We ran r²SCAN on intermetallic Sr₅Pt₁₉ [R-3m] and found that its conventional cell volume (hexagonal axes) is 1367 Å³, its number of formula units Z is 3 and its volume per atom is 18.99 Å³.